Computed values

At the r²SCAN+U level, Sr3CuFe2O8 in Pmm2 shows a vibrational free energy (50 K) of 52 meV/atom, a vibrational free energy (100 K) of 51 meV/atom, a vibrational free energy (200 K) of 39 meV/atom, a vibrational free energy (298 K) of 20 meV/atom, a vibrational free energy (600 K) of -80 meV/atom and a vibrational free energy (1000 K) of -269 meV/atom.
At the r2SCAN level, trigonal CsScMo2O8 in P-3m1, #164 shows a vibrational free energy (50 K) of 65 meV/atom, a vibrational free energy (100 K) of 62 meV/atom, a vibrational free energy (200 K) of 47 meV/atom, a vibrational free energy (298 K) of 24 meV/atom, a vibrational free energy (600 K) of -82 meV/atom and a vibrational free energy (1000 K) of -277 meV/atom.
According to r2SCAN, rhombohedral MnAlCr2Se6 in R3, #146 has a vibrational free energy (50 K) of 31 meV/atom, a vibrational free energy (100 K) of 28 meV/atom, a vibrational free energy (200 K) of 9 meV/atom, a vibrational free energy (298 K) of -20 meV/atom, a vibrational free energy (600 K) of -152 meV/atom and a vibrational free energy (1000 K) of -386 meV/atom.
At the r²SCAN+rVV10 level, orthorhombic SrYCuTe2Se in Cmcm, #63 shows a vibrational free energy (50 K) of 20 meV/atom, a vibrational free energy (100 K) of 14 meV/atom, a vibrational free energy (200 K) of -13 meV/atom, a vibrational free energy (298 K) of -51 meV/atom, a vibrational free energy (600 K) of -212 meV/atom and a vibrational free energy (1000 K) of -487 meV/atom.
At the r²SCAN+rVV10 level, berndtite (SnS2) in P-3m1, #164 shows a vibrational free energy (50 K) of 39 meV/atom, a vibrational free energy (100 K) of 36 meV/atom, a vibrational free energy (200 K) of 21 meV/atom, a vibrational free energy (298 K) of -5 meV/atom, a vibrational free energy (600 K) of -124 meV/atom and a vibrational free energy (1000 K) of -341 meV/atom.
According to r²SCAN+rVV10, triclinic C6H4CuN5 in P-1, #2 has a vibrational free energy (50 K) of 182 meV/atom, a vibrational free energy (100 K) of 181 meV/atom, a vibrational free energy (200 K) of 175 meV/atom, a vibrational free energy (298 K) of 166 meV/atom, a vibrational free energy (600 K) of 117 meV/atom and a vibrational free energy (1000 K) of 13 meV/atom.
At the r2SCAN level, La5Nb2O12 in C2/m shows a vibrational free energy (50 K) of 55 meV/atom, a vibrational free energy (100 K) of 53 meV/atom, a vibrational free energy (200 K) of 42 meV/atom, a vibrational free energy (298 K) of 23 meV/atom, a vibrational free energy (600 K) of -74 meV/atom and a vibrational free energy (1000 K) of -261 meV/atom.
At the r²SCAN+U level, rhombohedral Cu3MgFe2O8 in R-3m, #166 shows a vibrational free energy (50 K) of 65 meV/atom, a vibrational free energy (100 K) of 64 meV/atom, a vibrational free energy (200 K) of 57 meV/atom, a vibrational free energy (298 K) of 42 meV/atom, a vibrational free energy (600 K) of -40 meV/atom and a vibrational free energy (1000 K) of -204 meV/atom.